isotropic Eliashberg theory in r2SCAN predicts that TmS [Fm-3m] has a superconducting temperature by isotropic Eliashberg theory of 4.0 K.
isotropic Eliashberg theory in r2SCAN gives C6 Mo2 Nb1 Ti3 [#12] a superconducting temperature by isotropic Eliashberg theory of 13.1 K.